Simulation summary

r²SCAN+rVV10 predicts that the (110) surface of CaPbCu2SnTe4 (space group P1) has a specific surface energy of 0.42 J m-2. r2SCAN meta-GGA predicts that Ba3SrNb2O9 (space group P-3m1) (applied [0001]–[11-20] shear of +4.5%) has a strain-induced change in total energy of 6.045 meV/atom and a shearing stress (τ) of 2.746 GPa. r²SCAN's bands fitted to HSE06's (with spin-orbit coupling) predicts that KInSb4 (space group C2) (temperature: 600, bands: hse06, carriers: electrons, doping: 19) has an Eg used (HSE06+SOC) of 1.38 eV. HSE06 hybrid DFT predicts that Y on Nb's site in ferroelectric LiNbO3 (space group R3c) has an ε(4+/2+) − Ev of 1.19 eV, an Ec − ε(4+/2+) of 3.94 eV, an ε(2+/2-) − Ev of 1.44 eV and an Ec − ε(2+/2-) of 3.68 eV. r2SCAN meta-GGA predicts that NbVCo (space group Amm2) has a d ln μ/d ln V of the magnetic moment μ of 2.74 and a bulk modulus of 194 GPa. r²SCAN+rVV10 shifted to the HSE06 gap gives NaBa3TaS6 (space group R-3c) a long-wavelength refractive index of 2.49, a high-frequency dielectric constant ε∞ of 6.20, a refractive index n (λ = 589 nm) of 2.90, a long-wavelength birefringence of 0.036, a birefringence at 589 nm of 0.137 and a photon energy hν at the 1 per micron onset of direct absorption of 2.23 eV. r²SCAN+rVV10 predicts that C15 LaRh2 (space group Fd-3m) has a theoretical band-gap energy of 0.00 eV. Measurements on it find a band gap of 0 eV (a metal, no gap). r²SCAN+rVV10 predicts that BaLu2Te4 (space group Pnma) has a vibrational free energy at 50 K of 16 meV/atom, a vibrational free energy at 100 K of 9 meV/atom, a vibrational free energy at 200 K of -22 meV/atom, a vibrational free energy at 298 K of -65 meV/atom, a vibrational free energy at 600 K of -240 meV/atom and a vibrational free energy at 1000 K of -532 meV/atom. BLYP gives Pd3Al (space group I4/mmm) a DOS within ~0.2 eV of EF of 0.405 states/eV per atom and a mean Fermi speed of 6.096 10⁵ m/s. r2SCAN meta-GGA gives LaNi2In (space group Pmma) a formation energy per atom of -0.42 eV/atom. HSE06 hybrid DFT gives La2SiO5 (lanthanum monosilicate) (space group C2/c) ((001) biaxial strain, ε = -3%) an electron effective mass m* of 0.70 m_0. r2SCAN meta-GGA predicts that iron-cobalt-boron-carbon metallic glass (50 at.% Fe, 31 at.% Co, 13 at.% B and 6 at.% C) (remark: a learned potential made the glass) has a material density of 7.74 g/cm³. AM05 gives Ti4As3 (space group I-43d) a DOS within ~0.4 eV of EF of 0.814 states/eV per atom. r2SCAN meta-GGA predicts that Y2Fe2Si2B (space group C2/m) has a highest magnetic moment on any atom of 1.15 μB, a Js of 0.00 T, a magnitude of the spin polarisation of the Fermi-level density of states of 0.00 % and an E(lowest non-FM order) − E(FM) of -29 meV per magnetic atom. HSE06 hybrid DFT gives Mg2Zn2S3Te (space group Cmmm) a theoretical band-gap energy of 0.00 eV. r2SCAN meta-GGA gives Ta2Ga (space group I4/mcm) an electronic density of states at the Fermi level N(EF) of 0.46 per eV per atom. r²SCAN+rVV10 predicts that the (001) surface of Au3(NO2)4(NO3)16As (space group P-1) (remark: perhaps lowered by a distortion) has a specific surface energy of 0.17 J m-2. r²SCAN+U gives Sr3Fe3NbSi2O14 (space group P321) a wavenumber shift per unit pressure of the highest-lying mode of 3.7 cm-1/GPa, a γi of the highest-frequency mode of 0.36, a lowest Grüneisen parameter among modes from 50 cm-1 upward of -0.8 and a B of 96 GPa. OFR2 gives B1 hafnium mononitride (+2.4% strain along [111], no Poisson relaxation) a DOS within ~0.2 eV of EF of 0.308 states/eV per atom, a mean Fermi speed of 10.58 10⁵ m/s, a strain-induced change in total energy of 8.519 meV/atom and a stress along the uniaxial loading direction (positive for tension) of 10.31 GPa. r²SCAN+U+rVV10 predicts that VO(OH)2 (oxovanadium(IV) hydroxide) (space group C2/c) (remark: the magnetic order is undecided) has a highest magnetic moment on any atom of 0.74 μB, a Js of 0.23 T and an E(lowest non-FM order) − E(FM) of 0.0 meV per magnetic atom. r2SCAN meta-GGA predicts that HfO2 (space group C2/m) has a cohesive energy including spin-orbit coupling of 7.58 eV/atom. Experiment gives HfO2 (monoclinic, P21/c) a cohesive energy of 7.6959 eV per atom (0 K). r²SCAN+SOC predicts that BaZnPb (space group P63/mmc) (remark: The undoped crystal's own electrons and holes change the coefficient by 10 μV/K or more up to 10²⁰ per cm³ at 300 K, up to 10²⁰ at 600 K and up to 10²¹ at 900 K, and the second set's often at heavier doping and lower temperature too. Those values, of which some even have their sign reversed, hang on the overlap, and on giving electrons and holes the same relaxation time. r2SCAN can close a real gap) has an intrinsic electrical conductivity in the a direction divided by the relaxation time at 300 K of 34 ×10¹⁸ per Ω m s, an intrinsic electrical conductivity in the a direction divided by the relaxation time at 600 K of 36 ×10¹⁸ per Ω m s, an intrinsic electrical conductivity in the a direction divided by the relaxation time at 900 K of 41 ×10¹⁸ per Ω m s, an undoped conductivity σ along lattice vector c divided by scattering time τ at 300 K of 14 ×10¹⁸ per Ω m s, an undoped conductivity σ along lattice vector c divided by scattering time τ at 600 K of 15 ×10¹⁸ per Ω m s and an undoped conductivity σ along lattice vector c divided by scattering time τ at 900 K of 16 ×10¹⁸ per Ω m s. r2SCAN meta-GGA gives a neutral antimony monovacancy (site 1 of 2) in ordered AlP0.4Sb0.6 (space group Imm2) (30-atom supercell) a total magnetic moment per cell of 1 μB and a max. atomic spin moment ms of 0.222 μB. r²SCAN+rVV10 predicts that CsCdBr2F (space group P4/mmm) has an electron DOS mass mde of 0.29 m_0, a conduction-band effective DOS at 300 K of 3.9e+18 cm^-3, a splitting between the lowest and second-lowest conduction bands of 3.38 eV, an effective mass (holes) of 0.68 m_0, a hole DOS effective mass of 1.5 m_0 and a valence band effective density of states Nv at 300 K of 4.5e+19 cm^-3.